First-principles data

With hybrid DFT (HSE06), we obtain for electrons in BaIn2O4 (P21/c) a S (300 K, doping 1e+18 cm⁻³) of -333 μV K⁻¹, a S (300 K, doping 1e+19 cm⁻³) of -152 μV K⁻¹ and a S (300 K, doping 1e+20 cm⁻³) of -42 μV K⁻¹. With r2SCAN+rVV10, we obtain for monoclinic Sr2ZnSbP (P21/m, monoclinic) (at a temperature of 600 K) a κ_lat (a axis) of 0.74 W/mK, a lattice thermal conductivity along the b axis of 1.8 W/mK and a lattice thermal conductivity along the c axis of 0.71 W/mK.